* Ca5P3F in P63/mcm, free holes: HSE06 + spin-orbit coupling maximum S²σ/τ at room temperature 2.2 ×10¹⁰ W/(m K² s), maximum S²σ/τ at 600 K 5.8 ×10¹⁰ W/(m K² s), maximum S²σ/τ at 900 K 10 ×10¹⁰ W/(m K² s)
* Re4OsC in Pmm2, compare: mixture: RPBE against the same mixture relaxed again RPBE formation energy with respect to the mixture of competing phases 21 meV/atom
* PdTbGe2 in Immm: DFT-r2SCAN electronic DOS at the Fermi energy 0.33 per eV per atom
* Sc2MgO4 in Fd-3m: DFT-HSE06 calculated band-gap energy 5.7 eV
* FePSe in P21/c: DFT-r2SCAN average phonon frequency of the Fe atoms 288 cm^-1, average phonon frequency of the P atoms 316 cm^-1, average phonon frequency of the Se atoms 217 cm^-1
* InNaTe2 in P-3m1: PBE0 calculated minimum vertical band gap 2.093 eV
* Ru5WY2B2 in P4/mbm: DFT-r2SCAN mean atomic volume 14 Å3/atom
* V2ZrLi3S6 in C2/m: DFT-r2SCAN calculated band-gap energy 0.4 eV
* RaLi2Se2 in I4/mmm: DFT-r2SCAN average QTAIM atomic volume of Li 3.7 Å^3, average QTAIM atomic volume of Ra 31.5 Å^3, average QTAIM atomic volume of Se 41.0 Å^3
* LiPbMnCl6 in P-31c: r2SCAN+U electronic DOS at the Fermi energy 0.38 per eV per atom
* FeWN2 in P63/mmc: DFT-r2SCAN magnetic moment per atom 1.0 Bohr magnetons per atom
* NbTiZr2 in P4/mmm: r2SCAN + spin-orbit coupling Nb orbital moment for magnetization along the a axis -0.030 μB